Computed values

Task: estimate the PBEsol+D3(BJ) result for the (110) facet of Zn$_2$OSe (space group I$\bar{4}$2d, #122) (7.2 Å film) (remark: doubtful: it includes the strain energy of another functional's geometry).
Answer: γ$_{surf}$ 0.98 J/m²

Task: estimate the r2SCAN result for the (111) surface of Ba2MnTe3 (space group Pnma).
Answer: γ$_{surf}$ 0.45 J/m²

Task: estimate the HSE06 result for the (100) surface of IrZn8 (space group I4/mmm) (8.1 Å film) (remark: doubtful: it includes the strain energy of another functional's geometry).
Answer: γ$_{surf}$ 0.90 J/m²

Q: What does WC give for the (10$\bar{1}$0) facet of VCu$_2$ (space group P6/mmm, #191) (10.7 Å film) (remark: doubtful: it includes the strain energy of another functional's geometry)?
A: The γ$_{surf}$ is 2.63 J/m².

Q: What does r2SCAN+U give for the (001) surface of Co3Cr4(PO4)6 (space group P-1) (ending in O over Cr, O and P)?
A: The γ$_{surf}$ is 0.82 J/m².

Q: What does r2SCAN give for the (21$\bar{3}$1) facet of alpha-Si$_3$N$_4$ (space group P31c, #159) (remark: may be polar)?
A: The γ$_{surf}$ is 3.02 J/m².
As measured, Si3N4 (phase not stated) has a mean surface energy of 1.8 J/m² (clean powder).

Q: What does PBEsol give for the (110) facet of Zr$_2$Ru$_6$B (space group Fm$\bar{3}$m, #225)?
A: The γ$_{surf}$ is 2.69 J/m².

Q: What does r2SCAN give for the (100) facet of cristobalite-like BPO$_4$?
A: The γ$_{surf}$ is 0.81 J/m².

Q: What does r2SCAN+rVV10 give for the (001) facet of Cu$_2$Te (space group C2/m, #12) (outermost layer Te, subsurface Cu)?
A: The γ$_{surf}$ is 0.20 J/m².

Q: What does r2SCAN+rVV10 give for the (110) facet of CdBeTe$_2$ (space group I$\bar{4}$2d, #122) (outermost layer Te, subsurface CdBe)?
A: The γ$_{surf}$ is 0.45 J/m².

Task: estimate the r2SCAN+rVV10 result for the (311) facet of NbCu$_3$Po$_4$ (space group P$\bar{4}$3m, #215) (remark: may be polar).
Answer: γ$_{surf}$ 0.68 J/m²

Q: What does r2SCAN give for the (001) facet of tetragonal Fe$_2$B (space group I4/mcm, #140)?
A: The γ$_{surf}$ is 2.80 J/m².

Task: estimate the r2SCAN result for the (100) facet of NiPd$_5$ (space group P4/mmm, #123) (outermost layer half a layer of Pd, subsurface NiPd$_2$).
Answer: γ$_{surf}$ 1.81 J/m²

Task: estimate the r2SCAN result for the (113) facet of ordered MgSe$_{0.5}$S$_{0.5}$ (space group P$\bar{4}$m2, #115).
Answer: γ$_{surf}$ 0.76 J/m²

Task: estimate the r2SCAN result for the (010) facet of ThMnCo$_4$ (space group Cmmm, #65).
Answer: γ$_{surf}$ 1.71 J/m²

Task: estimate the HSE06 result for the (101) facet of Sr$_4$SnP (space group P4/mmm, #123) (17.4 Å film) (remark: doubtful: it includes the strain energy of another functional's geometry).
Answer: γ$_{surf}$ 0.41 J/m²

Task: estimate the r2SCAN result for the (210) facet of ordered Hf$_{0.5}$Zr$_{0.5}$N (space group P4/mmm, #123).
Answer: γ$_{surf}$ 2.11 J/m²

Q: What does r2SCAN give for the (110) facet of CaLa$_3$NiPd$_{11}$ (space group Fmm2, #42) (no spin)?
A: The γ$_{surf}$ is 1.19 J/m².

Q: What does r2SCAN give for the (0001) facet of Pd$_9$Ti$_{12}$Se$_8$S$_{16}$ (space group R$\bar{3}$m, #166)?
A: The γ$_{surf}$ is 0.27 J/m².

Task: estimate the r2SCAN result for the (10-10) surface of MgZn7O8 (space group P3m1) (another cut).
Answer: γ$_{surf}$ 1.20 J/m²

Q: What does r2SCAN give for the (100) facet of ordered Hg$_{0.25}$Zn$_{0.75}$Se (space group P$\bar{4}$3m, #215)?
A: The γ$_{surf}$ is 0.50 J/m².

Task: estimate the r2SCAN result for the (001) facet of B19 MoRh (space group Pmma, #51) (19.1 Å film).
Answer: γ$_{surf}$ 2.29 J/m²

Task: estimate the PET-OMat-S (machine-learned potential) result for the (010) facet of TiRu$_6$Si$_5$ (space group Cmmm, #65) (18.7 Å film).
Answer: γ$_{surf}$ 1.55 J/m²

Q: What does r2SCAN+U give for the (010) surface of NaCaMn2(HPO4)2(PO4) (space group C2/c) (ending in half a plane of H4O4 over Na)?
A: The γ$_{surf}$ is 0.64 J/m².

Q: What does r2SCAN give for the (110) facet of Au$_2$In (space group I4/mmm, #139) (outermost layer Au$_2$In, subsurface Au$_2$In)?
A: The γ$_{surf}$ is 0.46 J/m².

Task: estimate the r2SCAN+rVV10 result for the (10$\bar{1}$1) facet of SbTe$_2$ (space group P$\bar{3}$m1, #164) (remark: perhaps lowered by a distortion).
Answer: γ$_{surf}$ 0.25 J/m²

Q: What does r2SCAN+D4 give for the (311) facet of BiS$_2$ (space group C2/m, #12)?
A: The γ$_{surf}$ is 0.45 J/m².

Task: estimate the r2SCAN result for the (100) facet of Ru$_2$NbAl (space group Fm$\bar{3}$m, #225) (outermost layer half a layer of Ru, subsurface NbAl).
Answer: γ$_{surf}$ 3.13 J/m²

Task: estimate the PBEsol result for the (110) surface of Ti2Pt2GaSb (space group I-42d) (10.7 Å film).
Answer: γ$_{surf}$ 1.85 J/m²

Task: estimate the r2SCAN+U result for the (013) surface of MgFeGaO4 (space group Imma).
Answer: γ$_{surf}$ 1.55 J/m²

Task: estimate the r2SCAN result for the (100) facet of LaIr$_2$GaSi (space group P4/nmm, #129) (outermost layer LaIr$_2$GaSi, subsurface LaIr$_2$GaSi).
Answer: γ$_{surf}$ 1.48 J/m²

Task: estimate the r2SCAN+rVV10 result for the (201) facet of Sb$_2$Te$_2$S (space group Pnma, #62).
Answer: γ$_{surf}$ 0.22 J/m²